Crystal  Symmetry  Method  Remark  Result
O4 Si1 Sn1  #216  MACE-MPA-0+D3(BJ) (machine-learned potential)  -  unit cell volume 546.7 Å³; number of formula units Z 4
Ag3Mg4F12  Im-3  r2SCAN  -  unit cell volume (38 atoms) 467.8 Å³; volume per atom 12.31 Å³
Mg1 O1  #123  LDA  doubtful: it relaxed to a cell whose proportions differ from the given one's by over 8%  unit cell volume (2 atoms) 28.99 Å³; volume per atom 14.49 Å³
In1 Pb1 Pd1  #46  HSE06  -  unit cell volume 261.5 Å³; number of formula units Z 4
Ca1 Cu1 Ge2 Si1  #107  PBEsol  -  unit cell volume 179.4 Å³; number of formula units Z 2; volume per atom 17.94 Å³
Cl1 Mo1 O4 Tm1  #12  r2SCAN  -  unit cell volume (Z = 4) 466.5 Å³
As5 Ta4  #87  PBEsol  -  unit cell volume (Z = 2) 326.9 Å³; volume per atom 18.16 Å³
Al1 N7 O2 Si5 Sr1  #1  r²SCAN+rVV10  -  unit cell volume 193.9 Å³; number of formula units Z 1; volume per atom 12.12 Å³